Calculations on Fm-3m Pd(100) on P4/nmm WO3(001) with r2SCAN+rVV10 (remark: this method failed a lab check: work of separation) yield an ideal work of separation of 0.829 J/m^2.
With r2SCAN, we obtain for La3Ni2Zn7 (space group R-3m) an occupation n_3d per Zn atom of 9.9 and a normalized first moment of the occupied Zn 3d projected density of states about E$_{F}$ of -7.36 eV.
Calculations on Rb2HfBrCl5 (space group I4mm) with r2SCAN+rVV10 yield an E$_{hull}$ of 3 meV/atom, a cohesive energy of the solid of 4.10 eV per atom, a density of 3.87 g/cc and an E$_{form}$ (SOC) of -2.274 eV per atom.
Calculations on Au7ZnIn2Sb2 (space group I4/mmm) with r2SCAN yield a magnitude of e²qQ/h at the In site of 402 MHz and a max. NQR freq. (In) of 67.0 MHz.
With r2SCAN, we obtain for tetragonal FePtSn$_{2}$Ta$_{2}$ (space group I$\bar{4}$2d, tetragonal) (at 300 K) a frequency at which the normalised accumulated lattice thermal conductivity reaches 50% of 56 1/cm and a frequency at which the normalised accumulated lattice thermal conductivity reaches 90% of 125 1/cm.
With r2SCAN+rVV10, we obtain for monoclinic Br$_{4}$KOOs (space group C2/m, monoclinic) a m*$_{e}$ (∥ layers) of 9.9 mₑ, an electron effective mass m$_{n}$* (density of states) of 6.6 mₑ, an effective conduction band density of states (300 K) of 4.2e+20 per cm³, a splitting between the lowest CB and the next like-spin CB of 0.70 eV, a m$_{h}$* of 1.5 mₑ and an in-plane hole effective mass of 1.4 mₑ.
With WC, we obtain for orthorhombic FeNi$_{4}$ (space group Immm, orthorhombic) (+3% biaxial strain in the (100) plane) a density of states within about 0.2 eV of the Fermi energy of 1.218 states/eV per atom, a spin polarization near E$_{F}$ of -73.32 % and a maximum atom-resolved spin moment of 2.756 Bohr magnetons.
Calculations on As replacing Y in cubic O$_{3}$Y$_{2}$ (site 8a at 0 0 0) with HSE06 yield a charge-state transition level (2+/0) referenced to the VBM of 2.44 eV, a charge-state transition level (2+/0) under the CBM of 3.21 eV, a charge-state transition level (0/2-) referenced to the VBM of 4.42 eV and a charge-state transition level (0/2-) under the CBM of 1.24 eV.
Calculations on tetragonal NiO$_{4}$Pr$_{2}$ (space group P4$_{2}$/ncm, tetragonal) with r2SCAN+U shifted to the HSE06 gap yield a zero-frequency electronic refractive index of 2.13, a high-frequency relative permittivity of 4.53, a real refractive index (589 nm) of 2.18, a long-wavelength birefringence of 0.072, a birefringence (λ = 589 nm) of 0.075 and a V-number of 32.
Calculations on hexagonal Al$_{2}$Hf$_{6}$Pt (space group P$\bar{6}$2m, hexagonal) with HISS yield a mean atomic volume of 20.2 A^3/atom.
Calculations on trigonal As$_{2}$CaMg$_{2}$ (space group P$\bar{3}$m1, trigonal) (at 300 K) with r2SCAN yield a wavenumber below which modes carry 50% of the heat in a polycrystal with 100 nm grains of 96 1/cm and a wavenumber below which modes carry 90% of the heat in a polycrystal with 100 nm grains of 151 1/cm.
Calculations on Ba2MnO4 (space group Pnma) with r2SCAN+U yield a mean atomic volume of 16.6 A^3/atom.